DFT results

With HSE, we obtain for monoclinic Ac5Mo2O12 (space group C2/m, monoclinic) a computed Eg of 0.19 eV.

Calculations on cubic Pd12Y4Zn (space group Im-3m, cubic) with r²SCAN yield an imaginary part of the interband dielectric function at 3 eV of 16 and an imaginary part of the interband dielectric function at 5 eV of 7.3.

Calculations on monoclinic ErRb2TbTe4 (space group P2/m, monoclinic) with r2SCAN+rVV10 yield a hole effective mass along [100] of 0.37 m₀, an effective hole mass parallel to b of 0.37 m₀ and an effective mass of holes along c* of 2.5 m₀.

Calculations on tetragonal NiPdZn6 (space group P4/mmm, tetragonal) with r²SCAN yield a worst-axis resistivity scaling figure of merit ρ0 × λ of 8.10 ×10⁻¹⁶ Ω m².

Calculations on orthorhombic CoTa3 (space group Cmcm, orthorhombic) with GGA-PBEsol yield a calculated density of 15.86 g/cm^3, an average nearest-neighbor distance ⟨dNN⟩ of 2.661 Å, an a of 6.125 Å, a lattice parameter b of 9.198 Å, a c of 4.474 Å and a ⟨d⟩ from the Co site to its 14 NNs of 2.948 Å.

With r²SCAN, we obtain for Ca2Au6Sn3 (space group P-62m) an unscreened plasma energy of the conduction electrons of 3.78 eV, a minimum unscreened plasma energy over polarizations of 3.02 eV, a ħω of the lowest plasmon of 10.51 eV, a −Re(ε)/Im(ε) at a wavelength of 633 nm of 0.55, a solar absorptance αs (opaque) of 35 % and a visible light transmittance of a 10 nm film of 30 %.

Calculations on tetragonal Br5Cs2IPa (space group I4mm, tetragonal) with r2SCAN+rVV10 yield a Cs-site Vzz of -1.53 ×10²¹ V/m², a Cs quadrupolar asymmetry parameter ηQ of 0.06, a Cs NQCC (absolute value) of 0.127 MHz, a highest Cs NQR frequency of 0.027 MHz, an I-site Vzz of 7.08 ×10²¹ V/m² and an I quadrupolar asymmetry parameter ηQ of 0.00.

Calculations on CaMo6Se8 (space group R-3) with r2SCAN+rVV10 yield a total magnetic moment per atom of 0.00 Bohr magnetons per atom.